Computed values

CuZn2GaTe4 [I-4], no spin by r2SCAN meta-GGA -> energy of formation -0.45 eV per atom